Calculated properties

WRu2Co (space group R-3m) by r²SCAN (remark: another spin order may be lower) => net magnetic moment 2.78 μB/formula unit
Pb2AlF4 (space group I4/mmm) by r²SCAN => magnetic moment 0.00 μB per formula unit
CaLa4N4 (space group I4/m) by r²SCAN (remark: the magnetic order is undecided) => net magnetic moment 1.01 μB per formula unit
Ba2FeNi2N2 (space group Cmce) by r²SCAN => total moment μ_tot 0.00 μB per formula unit
KCrIBr2 (space group P4/mbm) by r2SCAN+rVV10 => total magnetic moment 4.0 μB per formula unit
RbF3 (space group C2/m) by PBE0 => net moment 1.0 μB/formula unit
Ho8CoCu8Pb7 (space group Fmm2) by PBEsol (remark: 4f moments left out) => net magnetic moment 0.00 μB per formula unit
KSnBr2F (space group P21/m) by rev-vdW-DF2 => magnetic moment per formula unit 0.00 μB
ZrTa3W4 (space group Im-3m) by r²SCAN => net magnetic moment 0.00 μB per formula unit
CrSnF4 (space group C2/c) by r2SCAN+U => magnetic moment 4.00 μB/formula unit
LuCuO2 (space group R-3m) by r2SCANh => net magnetic moment 0.00 μB/formula unit
Hg2TaOF5 (space group Amm2) by r2SCAN+D4 => magnetic moment 0.00 μB/formula unit
SiSe (space group Pnma) by vdW-DF3-opt2 => magnetic moment 0.00 μB per formula unit
Sr2CdAs2 (space group Cmc21) by PBEsol => magnetic moment 0.00 μB/formula unit
La4Mg (space group I4/mmm) by r²SCAN => net moment 0.7 μB/formula unit
LaMn3Ti4O12 (space group Im-3) by r2SCAN+U (remark: the magnetic order is undecided) => net moment 16.0 μB/formula unit
Mn2GeS4 (space group I-42m) by PBEsol => total magnetic moment 0.00 μB per formula unit
AgCu2SbSe4 (space group I-42m) by r²SCAN => total magnetic moment 0.00 μB/formula unit
Co5Ni2Cu (space group P3m1) by r²SCAN (remark: another spin order may be lower) => magnetic moment 10.05 μB per formula unit
Ca8SnBi5 (space group I-4) by r2SCAN+rVV10 => net magnetic moment 0.00 μB/formula unit
MoZn (space group Amm2) by r2SCAN+rVV10 => total spin moment per formula unit 0.00 μB
Pt5Ni4 (space group C2/m) by mBEEF => total magnetic moment per formula unit 5.21 μB
LiRuAlSi (space group F-43m) by r²SCAN => total moment μ_tot 0.00 μB per formula unit
InSbO4 (space group P2/c) by r²SCAN => magnetic moment 0.00 μB per formula unit
SrLaInS4 (space group P21) by r2SCAN+rVV10 => net magnetic moment 0.00 μB per formula unit
SrPd2Cd (space group Pnma) by r²SCAN => total magnetic moment 0.00 μB per formula unit
BaCrPO6 (space group P312) by SCAN (remark: another spin order may be lower) => total spin moment 1.00 μB per formula unit
UMoC2 (space group Pnma) by PBEsol => total spin moment 0.00 μB per formula unit
LuCrB4 (space group Cmmm) by r²SCAN => net moment per formula unit 0.00 μB
Y2MgGa2 (space group P4/mbm) by r²SCAN => total magnetic moment 0.00 μB/formula unit
YNiIn2 (space group I4mm) by PBEsol => magnetic moment per formula unit 0.00 μB
Co2AuCu (space group P4/mmm) by HSE06 (remark: another spin order may be lower) => total magnetic moment 4.25 μB/formula unit